Computed values

Calculations on Hf$_{2}$CN (space group R-3m, #166) with PBE yield a volume of the unit cell (hexagonal axes) of 145.5 Å³, a number of atoms in the cell of 12 and a volume per atom of 12.12 Å³.

With r2SCAN+rVV10, we obtain for SnReS$_{2}$Se$_{2}$ (space group P3m1, #156) a volume of the unit cell (Z = 1) of 129.9 Å³ and a volume per atom of 21.65 Å³.

With HISS, we obtain for Ti$_{5}$WZn$_{2}$ (space group I4/mmm, #139) a volume of the unit cell of 255.8 Å³ and a number of formula units Z of 2.

Calculations on HgAu$_{2}$SeS (space group Cm, #8) with r2SCAN+rVV10 yield a conventional cell volume of 241.4 Å³ and a number of formula units Z of 2.

Calculations on SrBe$_{2}$N$_{2}$ (space group I4/mcm, #140) with r2SCAN+rVV10 yield a unit cell volume (Z = 4) of 234.8 Å³.

With PBE, we obtain for SrFeF$_{4}$ (space group I4/mcm, #140) a cell volume V (24 atoms) of 368.9 Å³ and a volume per atom of 15.37 Å³.

Calculations on Sc$_{2}$HfPt$_{2}$ (space group P-3m1, #164) with r2SCAN yield a unit cell volume (Z = 1) of 102.3 Å³ and a volume per atom of 20.46 Å³.

Calculations on CaCuRuSi$_{2}$ (space group I-4m2, #119) with HSE06 yield a cell volume V of 163.7 Å³ and a number of atoms in the cell of 10.

Calculations on CaAl2Si2-type BaMg$_{2}$As$_{2}$ (space group P-3m1, #164) with HSE06 yield a unit-cell volume (5 atoms) of 135.1 Å³.

With rVV10, we obtain for galena (lead sulphide) a volume of the conventional unit cell (8 atoms) of 219.3 Å³.

Calculations on RhCu$_{2}$Al$_{3}$ (space group P-3m1, #164) with BLYP yield a cell volume V of 83.63 Å³ and a number of formula units Z of 1.

Calculations on Cs$_{3}$TlF$_{6}$ (space group I4/mmm, #139) with r2SCAN yield a unit-cell volume of 488.6 Å³, a number of formula units Z of 2 and a volume per atom of 24.43 Å³.

With r2SCAN+U, we obtain for CuSiO3 (space group C2/c) a volume of the conventional unit cell (Z = 4) of 206.0 Å³.

Calculations on SrCu2O3 (space group Cmmm) with r2SCAN yield a volume of the unit cell (Z = 2) of 158.3 Å³.

With MACE-MPA-0+D3(BJ) (machine-learned potential), we obtain for Y$_{2}$Te$_{2}$S (space group R-3m, #166) a cell volume (hexagonal axes) of 440.3 Å³ and a number of formula units Z of 3.

Calculations on Ti$_{2}$TaVGe$_{2}$ (space group Immm, #71) with r2SCAN yield a cell volume (12 atoms) of 190.6 Å³.

With PBEsol, we obtain for BiSbIn$_{2}$O$_{6}$ (space group R3, #146) a volume of the conventional unit cell (hexagonal axes, 30 atoms) of 434.7 Å³.

With r2SCAN+SOC, we obtain for InGaN$_{2}$ (space group Pmn2$_{1}$, #31) a unit-cell volume of 106.7 Å³ and a number of formula units Z of 2.

Calculations on HfZrSe$_{4}$ (space group P2$_{1}$/m, #11) with SevenNet-l3i5 (machine-learned potential) yield a unit cell volume of 280.5 Å³, a number of formula units Z of 2 and a volume per atom of 23.38 Å³.

With HSE06, we obtain for In$_{5}$Ga$_{3}$As$_{8}$ (space group R3m, #160) a cell volume (hexagonal axes) of 1267 Å³ and a number of atoms in the cell of 48.

Calculations on Ag$_{2}$InAlTe$_{4}$ (space group I-4, #82) with r2SCAN+rVV10 yield a cell volume V of 509.1 Å³, a number of atoms in the cell of 16 and a volume per atom of 31.82 Å³.

With PET-OMat-S (machine-learned potential), we obtain for Hf2P2TeSe (space group Imm2) a cell volume V of 243.0 Å³ and a number of formula units Z of 2.

Calculations on PbCaVO$_{4}$ (space group I4mm, #107) with PET-OMat-S (machine-learned potential) yield a volume of the conventional unit cell (14 atoms) of 188.7 Å³.

With r2SCAN+rVV10, we obtain for SnSi4C3Ge2 (space group R3m) a volume of the unit cell (hexagonal axes) of 445.0 Å³ and a number of formula units Z of 3.